According to r²SCAN+U, cubic perovskite rubidium nickel trifluoride has a Néel temperature of 168 K, a mean-field ordering temperature of 236 K, a Θ_CW of -253 K, a magnon bandwidth W of 61 meV and a spin-wave velocity along the fastest direction of 22 km/s. In experiments on RbNiF3 (6H, P63/mmc), the Curie-Weiss temperature is -130 K. According to r²SCAN+U+rVV10, KCuBr2F (P2_1/m, monoclinic) has a Néel temperature of 24 K, a mean-field ordering temperature of 42 K, a Θ_CW of 23 K, a magnon bandwidth W of 34 meV, a spin-wave velocity along the fastest direction of 5.5 km/s and a lowest magnon velocity of 1.3 km/s. At the r²SCAN+U level, Na10EuSn12 (I-43m) shows a Néel temperature of 1.9 K, a mean-field ordering temperature of 2.5 K and a magnon bandwidth W of 0.19 meV. At the r²SCAN+U+rVV10 level, MgMoF6 (C2/m) shows a Néel temperature of 2.3 K, a mean-field ordering temperature of 3.3 K, a Θ_CW of -4.2 K, a magnon bandwidth W of 1.0 meV, a spin-wave velocity along the fastest direction of 0.54 km/s and a lowest magnon velocity of 0.24 km/s. At the r2SCAN meta-GGA level, PtGaF6 (P-1, triclinic) shows a Néel temperature of 2.8 K, a mean-field ordering temperature of 4.6 K, a Θ_CW of -0.94 K, a magnon bandwidth W of 3.7 meV, a spin-wave velocity along the fastest direction of 1.2 km/s and a lowest magnon velocity of 0.29 km/s. At the r2SCAN meta-GGA level, La2Fe2O5S2 (C2/m) shows a Néel temperature of 407 K, a mean-field ordering temperature of 1550 K, a Θ_CW of -1730 K, a magnon bandwidth W of 156 meV and a spin-wave velocity along the fastest direction of 43 km/s. At the r2SCAN meta-GGA level, LiMnPaS4 (Imma, orthorhombic) shows a Néel temperature of 37 K, a mean-field ordering temperature of 51 K, a Θ_CW of -67 K, a magnon bandwidth W of 5.5 meV, a spin-wave velocity along the fastest direction of 3.7 km/s and a lowest magnon velocity of 2.9 km/s. At the r²SCAN+rVV10 level, RbGdBeS3 (Cmcm, orthorhombic) shows a Néel temperature of 4.1 K, a mean-field ordering temperature of 9.8 K, a Θ_CW of -9.5 K, a magnon bandwidth W of 0.73 meV and a spin-wave velocity along the fastest direction of 0.42 km/s. At the r²SCAN+U level, Na2ZnCoF6 (P2_1/c, monoclinic) shows a Néel temperature of 1.1 K, a mean-field ordering temperature of 2.3 K, a Θ_CW of -4.9 K, a magnon bandwidth W of 0.63 meV and a spin-wave velocity along the fastest direction of 0.37 km/s. At the r²SCAN+U level, SrCrSn2F8 (Pmmm, orthorhombic) shows a Néel temperature of 2.6 K, a mean-field ordering temperature of 5.1 K, a Θ_CW of 0.32 K, a magnon bandwidth W of 1.0 meV, a spin-wave velocity along the fastest direction of 0.26 km/s and a lowest magnon velocity of 0.06 km/s. According to r2SCAN meta-GGA, Tl2PdF8 (C2/m, monoclinic) has a Néel temperature of 77 K, a mean-field ordering temperature of 115 K, a Θ_CW of -127 K, a magnon bandwidth W of 31 meV, a spin-wave velocity along the fastest direction of 21 km/s and a lowest magnon velocity of 7.1 km/s. At the r2SCAN meta-GGA level, Na2RuCl6 (P21/c) shows a Néel temperature of 3.7 K, a mean-field ordering temperature of 9.5 K, a Θ_CW of 3.1 K, a magnon bandwidth W of 5.4 meV and a spin-wave velocity along the fastest direction of 1.1 km/s. At the r2SCAN meta-GGA level, Ba2BiCu3O6 (P4/mmm) shows a Néel temperature of 198 K, a mean-field ordering temperature of 351 K, a Θ_CW of -321 K, a magnon bandwidth W of 397 meV and a spin-wave velocity along the fastest direction of 120 km/s. At the r²SCAN+U level, MnFeTi2O6 (P1, triclinic) shows a Néel temperature of 27 K, a mean-field ordering temperature of 72 K, a Θ_CW of -35 K, a magnon bandwidth W of 11 meV and a spin-wave velocity along the fastest direction of 2.5 km/s. At the r2SCAN meta-GGA level, ZnRuSbO6 (P4_2nm, tetragonal) shows a Néel temperature of 34 K, a mean-field ordering temperature of 54 K, a Θ_CW of -103 K, a magnon bandwidth W of 12 meV, a spin-wave velocity along the fastest direction of 5.9 km/s and a lowest magnon velocity of 3.4 km/s. According to r²SCAN+U, FeGe(BO3)2 (P-1) has a Néel temperature of 2.7 K, a mean-field ordering temperature of 3.6 K, a Θ_CW of -1.8 K, a magnon bandwidth W of 0.62 meV, a spin-wave velocity along the fastest direction of 0.21 km/s and a lowest magnon velocity of 0.13 km/s.